DFT-r2SCAN gives orthorhombic Y2C2O10S (P2_12_12, #18) a net magnetic moment of 0.00 μB per atom.